tetragonal MgAu2O4 (I41/a)
functional: MACE-MPA-0 (machine-learned potential)
lowest q = 0 optical phonon frequency ν_opt (minus sign if imaginary): -96.39 cm^-1